[DFT (LDA)] Ti2MoAl (No. 131): energy of formation = -0.23 eV/atom
[r2SCAN+U] LiBa2Ti5O13 (Cm): energy of formation = -3.15 eV/atom
[DFT-HSE06] TiCoGe2Si2 (No. 160): energy of formation = -0.22 eV/atom
[RPA] HfAu2 (I4/mmm), on the r2SCAN structure: energy of formation = -0.54 eV/atom
[RPA@r2SCAN] Ti2TaAl3 (No. 65): energy of formation = -0.36 eV/atom
[DFT-r2SCAN] Pt5Cd3 (No. 65): energy of formation = -0.32 eV/atom
[SevenNet-0 (machine-learned potential)] Cs2CuH4 (No. 139) (remark: doubtful: it relaxed to a cell whose proportions differ from the given one's by over 8%): energy of formation = -0.06 eV/atom
[SG4] SrPdIn (C2/m) (remark: doubtful: it includes the strain energy of another functional's geometry): energy of formation = -0.56 eV/atom
[DFT-r2SCAN] MnPd3Pt2 (Cmmm): energy of formation = -0.31 eV/atom
[DFT-r2SCAN] Sc6GeSi2Se3 (No. 12): energy of formation = -1.35 eV/atom
[DFT-r2SCAN] TiCr2Pt9 (P4/mmm): energy of formation = -0.54 eV/atom
[r2SCAN+rVV10] Ga3Cl7 (Pna21): energy of formation = -1.29 eV/atom
[r2SCAN+rVV10] Tl2HgNpBr6 (No. 146): energy of formation = -1.15 eV/atom
[DFT-HSE06] NaAg7Al8O16 (P-6m2): energy of formation = -2.07 eV/atom
[r2SCAN+rVV10] BaSr2InO (No. 123): energy of formation = -1.46 eV/atom
[PET-OMat-S (machine-learned potential)] CsAgS3 (C2/c): energy of formation = -0.46 eV/atom